Computed values

1. GeC (space group Iba2): hybrid DFT (HSE06) volume of the conventional unit cell (Z = 8) 181.7 Å³, volume per atom 11.36 Å³